r2SCAN run on Ga₂PdTb (Cmcm, #63) finished: hull distance = 0.0 meV/atom, Fermi-level density of states = 0.40 per eV per atom, bare electronic specific heat coefficient γ = 3.76 mJ/(mol K²), volumetric mass density = 9.16 g/cc
r2SCAN run on Zn₂Ti₅ (C2/m, #12) finished: hull distance = 48 meV/atom, cohesion energy = 3.87 eV per atom, Fermi-level density of states = 0.83 per eV per atom, bare electronic specific heat coefficient γ = 13.72 mJ/(mol K²), volumetric mass density = 5.38 g/cc
r2SCAN run on Zn₈Ag₂Cu (C2/m, #12) finished: hull distance = 39 meV/atom, cohesion energy = 1.97 eV per atom, Fermi-level density of states = 0.21 per eV per atom, bare electronic specific heat coefficient γ = 5.5 mJ/(mol K²), volumetric mass density = 8.50 g/cc
r2SCAN run on GaInPt (P6̄2m, #189) finished: hull distance = 121 meV/atom, cohesion energy = 4.14 eV per atom, Fermi-level density of states = 0.40 per eV per atom, bare electronic specific heat coefficient γ = 2.82 mJ/(mol K²), volumetric mass density = 11.67 g/cc, spin-orbit-corrected formation energy per atom = -0.480 eV per atom
r2SCAN run on PtIr₄Nb₅ (P4/mmm, #123) finished: hull distance = 0.0 meV/atom, cohesion energy = 7.25 eV per atom, Fermi-level density of states = 0.74 per eV per atom, bare electronic specific heat coefficient γ = 17.5 mJ/(mol K²), volumetric mass density = 14.91 g/cc, spin-orbit-corrected formation energy per atom = -0.610 eV per atom
r2SCAN run on Pd₆NiFe (P4/mmm, #123) finished: hull distance = 45 meV/atom, cohesion energy = 4.31 eV per atom, Fermi-level density of states = 0.87 per eV per atom, bare electronic specific heat coefficient γ = 16.48 mJ/(mol K²), volumetric mass density = 10.96 g/cc
r2SCAN run on PtIr₂Mg₃Y₂La (Amm2, #38) finished: hull distance = 1 meV/atom, cohesion energy = 4.93 eV per atom, Fermi-level density of states = 0.50 per eV per atom, bare electronic specific heat coefficient γ = 10.62 mJ/(mol K²), volumetric mass density = 8.39 g/cc, spin-orbit-corrected formation energy per atom = -0.773 eV per atom
r2SCAN run on TaMgSrBaO₆ (F4̄3m, #216) finished: hull distance = 89 meV/atom, cohesion energy = 6.06 eV per atom, Fermi-level density of states = 0.41 per eV per atom, bare electronic specific heat coefficient γ = 9.6 mJ/(mol K²), volumetric mass density = 6.56 g/cc, spin-orbit-corrected formation energy per atom = -3.007 eV per atom
r2SCAN run on IrNi₅ (Amm2, #38) finished: hull distance = 61 meV/atom, cohesion energy = 5.01 eV per atom, Fermi-level density of states = 1.26 per eV per atom, bare electronic specific heat coefficient γ = 17.76 mJ/(mol K²), volumetric mass density = 11.85 g/cc, spin-orbit-corrected formation energy per atom = 0.048 eV per atom
r2SCAN run on ZnRhSc₂ (P4/mmm, #123) finished: hull distance = 12 meV/atom, cohesion energy = 4.47 eV per atom, Fermi-level density of states = 0.52 per eV per atom, bare electronic specific heat coefficient γ = 4.92 mJ/(mol K²), volumetric mass density = 6.12 g/cc
r2SCAN run on Rh₂FeZr₃ (P4/mmm, #123) finished: hull distance = 54 meV/atom, cohesion energy = 6.01 eV per atom, Fermi-level density of states = 0.71 per eV per atom, bare electronic specific heat coefficient γ = 10.08 mJ/(mol K²), volumetric mass density = 8.57 g/cc
r2SCAN run on ordered Sr₀.₅Ca₀.₅Mg (Fm3̄m, #225) finished: hull distance = 43 meV/atom, cohesion energy = 1.88 eV per atom, Fermi-level density of states = 0.89 per eV per atom, bare electronic specific heat coefficient γ = 4.18 mJ/(mol K²), volumetric mass density = 2.15 g/cc
r2SCAN run on Pd₈Sb₂Te (C2/m, #12) finished: hull distance = 39 meV/atom, cohesion energy = 4.02 eV per atom, Fermi-level density of states = 0.38 per eV per atom, bare electronic specific heat coefficient γ = 9.8 mJ/(mol K²), volumetric mass density = 10.78 g/cc, spin-orbit-corrected formation energy per atom = -0.355 eV per atom
r2SCAN run on Sn₂Pd₂Eu₃ (Pbcm, #57) finished: hull distance = 0.0 meV/atom, cohesion energy = 3.89 eV per atom, Fermi-level density of states = 0.76 per eV per atom, bare electronic specific heat coefficient γ = 12.60 mJ/(mol K²), volumetric mass density = 8.20 g/cc, spin-orbit-corrected formation energy per atom = -0.854 eV per atom
r2SCAN+rVV10 run on SnSr₂Sb₄ (P4̄m2, #115) finished: hull distance = 63 meV/atom, cohesion energy = 3.29 eV per atom, Fermi-level density of states = 0.22 per eV per atom, bare electronic specific heat coefficient γ = 3.64 mJ/(mol K²), volumetric mass density = 5.72 g/cc, spin-orbit-corrected formation energy per atom = -0.649 eV per atom
r2SCAN run on Al₆RuCoLa₂ (Fm3̄m, #225) finished: hull distance = 117 meV/atom, cohesion energy = 4.52 eV per atom, Fermi-level density of states = 0.57 per eV per atom, bare electronic specific heat coefficient γ = 13.5 mJ/(mol K²), volumetric mass density = 5.01 g/cc
r2SCAN run on Al₅Pt₃Ce (Pnma, #62) finished: hull distance = 0.0 meV/atom, cohesion energy = 5.43 eV per atom, Fermi-level density of states = 0.45 per eV per atom, bare electronic specific heat coefficient γ = 9.45 mJ/(mol K²), volumetric mass density = 9.13 g/cc, spin-orbit-corrected formation energy per atom = -1.093 eV per atom
r2SCAN run on Al₄Ga₅Zn (C2/m, #12) finished: hull distance = 111 meV/atom, cohesion energy = 2.89 eV per atom, Fermi-level density of states = 0.36 per eV per atom, bare electronic specific heat coefficient γ = 8.6 mJ/(mol K²), volumetric mass density = 4.87 g/cc
r2SCAN run on CuYCaSi₃ (Fmmm, #69) finished: hull distance = 17 meV/atom, cohesion energy = 4.68 eV per atom, Fermi-level density of states = 0.34 per eV per atom, bare electronic specific heat coefficient γ = 4.86 mJ/(mol K²), volumetric mass density = 3.96 g/cc
r2SCAN run on ZnIrCoFe (F4̄3m, #216) finished: hull distance = 54 meV/atom, cohesion energy = 4.67 eV per atom, Fermi-level density of states = 0.59 per eV per atom, bare electronic specific heat coefficient γ = 5.60 mJ/(mol K²), volumetric mass density = 12.26 g/cc, spin-orbit-corrected formation energy per atom = -0.169 eV per atom
r2SCAN run on La2Ir2Si2C (C2/m) finished: hull distance = 80 meV/atom, cohesion energy = 6.45 eV per atom, Fermi-level density of states = 0.54 per eV per atom, bare electronic specific heat coefficient γ = 8.89 mJ/(mol K²), volumetric mass density = 9.05 g/cc, spin-orbit-corrected formation energy per atom = -0.862 eV per atom
r2SCAN+rVV10 run on Cu₂AgCs₂Br₆ (C2/m, #12) finished: hull distance = 24 meV/atom, cohesion energy = 3.00 eV per atom, Fermi-level density of states = 0.27 per eV per atom, bare electronic specific heat coefficient γ = 7.0 mJ/(mol K²), volumetric mass density = 4.77 g/cc
r2SCAN+U run on Mn₂CuF₉ (P3̄m1, #164) finished: hull distance = 33 meV/atom, Fermi-level density of states = 0.13 per eV per atom, bare electronic specific heat coefficient γ = 3.7 mJ/(mol K²), volumetric mass density = 3.50 g/cc
r2SCAN+rVV10 run on Nd₇AsBr₁₂ (R3̄, #148) finished: hull distance = 16 meV/atom, Fermi-level density of states = 0.17 per eV per atom, bare electronic specific heat coefficient γ = 8.2 mJ/(mol K²), volumetric mass density = 5.23 g/cc